Simulation summary

TaSbO5 (Pm) was studied in PW91, where its unit-cell volume equals 98.95 Å³ and its number of formula units Z equals 1.

Within r2SCAN+rVV10, KBiTc2O6 (R3) is found to have a unit-cell volume (hexagonal axes) of 372.6 Å³ and a number of formula units Z of 3.

tetragonal La<sub>2</sub>Zn<sub>5</sub>Ga<sub>3</sub> (P-4m2, tetragonal) was studied in r2SCAN+SOC, where its unit-cell volume (10 atoms) equals 195.0 Å³.

Within GGA-PBEsol, tetragonal Cs<sub>2</sub>AgCl<sub>7</sub> (I4/mmm, tetragonal) is found to have a unit-cell volume (20 atoms) of 594.3 Å³.

Within GGA-PBEsol, orthorhombic VCr<sub>2</sub>O<sub>6</sub> (Cmmm, orthorhombic) is found to have a unit-cell volume (Z = 4) of 340.0 Å³.

orthorhombic TiNbN<sub>2</sub> (Imma, orthorhombic) was studied in MACE-MPA-0 (machine-learned potential), where its unit-cell volume equals 327.4 Å³ and its number of atoms in the cell equals 32.

Within GGA-PBEsol, tetragonal Ti<sub>2</sub>NbMg (P4/mmm, tetragonal) is found to have a unit-cell volume of 72.20 Å³ and a number of formula units Z of 1.

Within PET-OMat-S (machine-learned potential), trigonal MoSi<sub>2</sub>C<sub>3</sub> (P3m1, trigonal) is found to have a unit-cell volume of 67.43 Å³ and a number of atoms in the cell of 6.

Within DFT-LDA, hexagonal silicon carbide (SiC) (P-6m2, hexagonal) is found to have a unit-cell volume (Z = 2) of 52.29 Å³.

Within DFT-LDA, tetragonal TlAlTe<sub>2</sub> (I4/mcm, tetragonal) is found to have a unit-cell volume (16 atoms) of 456.1 Å³.

alpha-ThSi2-type LaSi2 (I41/amd) was studied in DFT-LDA, where its unit-cell volume equals 247.0 Å³, its number of formula units Z equals 4 and its volume per atom equals 20.58 Å³.

Within PET-MAD-S 1.6 (machine-learned potential), Ag3BiSe4 (I-42m) is found to have a unit-cell volume (Z = 2) of 456.1 Å³ and a volume per atom of 28.51 Å³.

monoclinic GeHf<sub>2</sub>O<sub>6</sub> (C2, monoclinic) was studied in GGA-PBE, where its unit-cell volume (18 atoms) equals 380.2 Å³.

Within r²SCAN, Li2ZnS2 (P3m1) is found to have a unit-cell volume (Z = 1) of 82.55 Å³.

hexagonal lithium strontium phosphate (P6<sub>3</sub>, hexagonal) was studied in r²SCAN, where its unit-cell volume equals 181.3 Å³ and its number of atoms in the cell equals 14.

Within r²SCAN, rhombohedral BaSrNF (R3m, rhombohedral) is found to have a unit-cell volume (hexagonal axes) of 248.2 Å³, a number of formula units Z of 3 and a volume per atom of 20.68 Å³.

Co5Si3 (Cmmm) was studied in DFT-LDA (remark: doubtful), where its unit-cell volume equals 159.8 Å³ and its number of atoms in the cell equals 16.

Within r2SCAN-L, tetragonal SrMgTi<sub>2</sub>N<sub>4</sub> (P4mm, tetragonal) is found to have a unit-cell volume of 108.0 Å³ and a number of atoms in the cell of 8.

BSe (Fmm2) was studied in rev-vdW-DF2, where its unit-cell volume (16 atoms) equals 264.1 Å³.

Within MACE-MPA-0 (machine-learned potential), monoclinic FeCu<sub>2</sub> (P2<sub>1</sub>/m, monoclinic) (remark: not the ground state) is found to have a unit-cell volume of 72.30 Å³ and a number of atoms in the cell of 6.

Within GGA-PBEsol, trigonal Nb<sub>3</sub>V<sub>2</sub>CN<sub>4</sub> (P3m1, trigonal) is found to have a unit-cell volume (Z = 1) of 99.04 Å³.

Within GGA-PBEsol, orthorhombic ordered SnS<sub>0.4</sub>Se<sub>0.6</sub> (Immm, orthorhombic) is found to have a unit-cell volume (20 atoms) of 504.5 Å³ and a volume per atom of 25.22 Å³.

orthorhombic TaTiSi<sub>2</sub> (Cmmm, orthorhombic) was studied in GGA-PBEsol, where its unit-cell volume (Z = 2) equals 119.5 Å³.

Within MACE-MPA-0 (machine-learned potential), MnAg3S4 (I-42m) is found to have a unit-cell volume (Z = 2) of 360.0 Å³.

Within GGA-PBEsol, LaY2In3 (P4/mmm) is found to have a unit-cell volume of 160.7 Å³ and a number of formula units Z of 1.

Within PET-OMat-S (machine-learned potential), tetragonal Sn<sub>2</sub>ZnBi<sub>2</sub> (I4/mmm, tetragonal) is found to have a unit-cell volume of 299.1 Å³ and a number of formula units Z of 2.

Within PET-MAD-S 1.6 (machine-learned potential), orthorhombic Ti<sub>12</sub>HfIn<sub>3</sub> (Imm2, orthorhombic) is found to have a unit-cell volume of 582.7 Å³ and a number of atoms in the cell of 32.

Within GGA-PBEsol, monoclinic CoNiB<sub>2</sub> (P2<sub>1</sub>/m, monoclinic) is found to have a unit-cell volume of 61.66 Å³ and a number of atoms in the cell of 8.

Within r²SCAN, MgHfZr (P4/nmm) is found to have a unit-cell volume (6 atoms) of 135.5 Å³.

orthorhombic Rb<sub>2</sub>PdClF<sub>2</sub>Br (Amm2, orthorhombic) was studied in HSE, where its unit-cell volume (14 atoms) equals 374.2 Å³.

Within GGA-PBEsol, monoclinic sodium aurate (NaAuO<sub>2</sub>) (C2/m, monoclinic) is found to have a unit-cell volume (Z = 2) of 107.5 Å³.

Within r2SCAN+rVV10, triclinic MgSn<sub>18</sub>S<sub>41</sub> (P1, triclinic) is found to have a unit-cell volume (Z = 1) of 1534 Å³.